Calculated properties

monoclinic Ga3AsS3 (space group Cm) by DFT (r2SCAN) -> band centre from the valence band top (filled shells, As 4p) -3.17 eV, electrons per atom (filled shells, S 3p) 4.5, band centre from the valence band top (filled shells, S 3p) -3.28 eV
orthorhombic CsCe2AgSe4 (space group Cmcm) by r2SCAN+rVV10 -> band centre from the valence band top (filled shells, Ce 4f) -0.21 eV, electrons per atom (filled shells, Se 4p) 4.7, band centre from the valence band top (filled shells, Se 4p) -2.69 eV
tetragonal Tl4ZnBr6 (space group P4/mnc) by r2SCAN+rVV10 -> band centre from the valence band top (filled shells, Br 4p) -1.82 eV
tetragonal RbLi2AsSe4 (space group I-42m) by r2SCAN+rVV10 -> band centre from the valence band top (filled shells, Se 4p) -1.59 eV
La2CuSbS5 (space group Cmc21) by DFT (r2SCAN) -> band centre from the valence band top (filled shells, Sb 5s) -8.44 eV, electrons per atom (filled shells, Sb 5p) 2.3, electrons per atom (filled shells, S 3p) 4.7, band centre from the valence band top (filled shells, S 3p) -3.21 eV
monoclinic Ba2GeS4 (space group P21/m) by r2SCAN+rVV10 -> band centre from the valence band top (filled shells, S 3p) -1.70 eV
RbCoZrS3 (space group P21/m) by DFT (r2SCAN) -> band centre from the valence band top (filled shells, S 3p) -3.62 eV
monoclinic CuSnSbSe3 (space group P21/m) by r2SCAN+rVV10 -> band centre from the valence band top (filled shells, Sb 5s) -8.81 eV, electrons per atom (filled shells, Sb 5p) 2.5, electrons per atom (filled shells, Se 4p) 4.6, band centre from the valence band top (filled shells, Se 4p) -3.33 eV
monoclinic Si2TeSe3 (space group Cm) by r2SCAN+rVV10 -> band centre from the valence band top (filled shells, Se 4p) -2.66 eV
monoclinic Pb3S2Cl2 (space group C2/m) by r2SCAN+rVV10 -> band centre from the valence band top (filled shells, Cl 3p) -3.17 eV
monoclinic Ga2Te2Se (space group Cc) by r2SCAN+rVV10 -> band centre from the valence band top (filled shells, Te 5p) -2.58 eV, electrons per atom (filled shells, Se 4p) 4.4, band centre from the valence band top (filled shells, Se 4p) -3.62 eV
double perovskite Cs2BiCuCl6 by r2SCAN+rVV10 -> band centre from the valence band top (filled shells, Cu 3d) -1.05 eV, electrons per atom (filled shells, Cl 3p) 5.6, band centre from the valence band top (filled shells, Cl 3p) -3.79 eV
monoclinic CrSbS3 (chromium antimony trisulfide) (space group P21/m) by r2SCAN+rVV10 -> band centre from the valence band top (filled shells, S 3p) -3.88 eV
orthorhombic BaYCuSeS2 (space group Cmcm) by DFT (r2SCAN) -> band centre from the valence band top (filled shells, Se 4p) -2.96 eV, electrons per atom (filled shells, S 3p) 5.0, band centre from the valence band top (filled shells, S 3p) -2.75 eV
monoclinic YAgTe2 (space group C2) by r2SCAN+rVV10 -> band centre from the valence band top (filled shells, Te 5p) -2.59 eV
orthorhombic CsNdZnTe3 (space group Cmcm) by r2SCAN+rVV10 -> band centre from the valence band top (filled shells, Te 5s) -10.45 eV, electrons per atom (filled shells, Te 5p) 4.8, band centre from the valence band top (filled shells, Te 5p) -1.76 eV